First-principles data

1. triclinic C36H36Fe2O2S2Sn (space group No. 1): r2SCAN+rVV10 distance to the convex hull 241 meV atom⁻¹, cohesive energy 4.90 eV/atom, mass density 1.75 g/cm3, formation energy with SOC -0.007 eV/atom
2. triclinic C10H10O6 (space group No. 2): r2SCAN+rVV10 distance to the convex hull 212 meV atom⁻¹, cohesive energy 5.00 eV/atom, mass density 1.68 g/cm3
3. monoclinic NaMoO3F (space group No. 11): r²SCAN distance to the convex hull 0.0 meV atom⁻¹, cohesive energy 5.07 eV/atom, mass density 3.83 g/cm3
4. orthorhombic YSCl (space group No. 59): r2SCAN+rVV10 distance to the convex hull 13 meV atom⁻¹, cohesive energy 5.46 eV/atom, mass density 3.27 g/cm3
5. orthorhombic Ga3AlBr6 (space group No. 36): r2SCAN+rVV10 distance to the convex hull 90 meV atom⁻¹, cohesive energy 2.96 eV/atom, mass density 3.72 g/cm3
6. RbAgPaSe3 (space group Cmcm): r2SCAN+rVV10 distance to the convex hull 0.0 meV atom⁻¹, cohesive energy 4.50 eV/atom, mass density 6.36 g/cm3, formation energy with SOC -1.331 eV/atom
7. TlBr2 (space group Pnna): r2SCAN+rVV10 distance to the convex hull 1 meV atom⁻¹, cohesive energy 2.49 eV/atom, mass density 5.73 g/cm3, formation energy with SOC -0.678 eV/atom
8. monoclinic Cs3RbAu2As2 (space group No. 6): r2SCAN+rVV10 distance to the convex hull 3 meV atom⁻¹, cohesive energy 2.72 eV/atom, mass density 6.16 g/cm3, formation energy with SOC -0.605 eV/atom